Computed values

r²SCAN+rVV10 gives amorphous Zr36Ta30Ge22Te12 oxide (remark: a learned potential made the glass) a vibrational entropy at 300 K of 2.37 k_B per atom and a zero-point energy of 71.4 meV/atom.